Computed values

Rb$_{2}$ZrCl$_{4}$F$_{2}$ (C2/m) by r2SCAN+rVV10 => energy separation between the two highest valence bands 0.04 eV
NaAgS2O3·H2O (Pc) by r2SCAN meta-GGA => energy separation between the two highest valence bands 0.45 eV
RbH2I3O9 (P1) by r2SCAN meta-GGA => energy separation between the two highest valence bands 0.06 eV
CsBi$_{2}$Cl$_{7}$ (Cmmm) by r2SCAN+rVV10 => energy separation between the two highest valence bands 0.34 eV
RaSrCl$_{4}$ (P4/mmm) by r2SCAN+rVV10 => energy separation between the two highest valence bands 0.00 eV
CaSeO$_{4}$ (Cmcm) by r2SCAN meta-GGA => energy separation between the two highest valence bands 0.00 eV
ordered ZnSe$_{0.5}$S$_{0.5}$ (P3m1) by r2SCAN meta-GGA => energy separation between the two highest valence bands 0.00 eV
Rb4SnO4 (P-1) by r2SCAN meta-GGA => energy separation between the two highest valence bands 0.00 eV